First-principles data

At the r²SCAN+U level, spinel Ni2GeO4 shows an energy by which the lowest altermagnetic ordering is favored over its best non-AM competitor of -12.1 meV per magnetic atom.